{"compound": "Sm3WO6Cl3", "space_group": "#176", "system": "(10-10) surface", "method": "r2SCAN+rVV10", "surface energy [J/m²]": 0.71}
{"compound": "lithium cerium yttrium telluride (Li3CeY2Te6)", "space_group": "#12", "method": "r2SCAN+rVV10", "electron effective mass along a direction 3° from the reciprocal axis c* [m₀]": 0.54, "electron mass transverse to that direction [m₀]": 0.49}
{"compound": "Ca-Pd-Bi compound CaPd5Bi2", "space_group": "#139", "method": "r2SCAN", "mean imaginary part of the interband dielectric function from 800 to 2500 nm": 45}
{"compound": "magnesium cadmium sulfide (Mg5CdS6)", "space_group": "#157", "system": "wavelength: 355, thickness: 2000, diameter: 80, bias: 5, gap: HSE06, bands: semilocal", "method": "a photodiode's simulation (drift-diffusion, with HSE06's gap and AMSET on r2SCAN's bands)", "quantum efficiency at a wavelength of 355 nm [%]": 0.00, "bandwidth-efficiency product [GHz]": 0.00}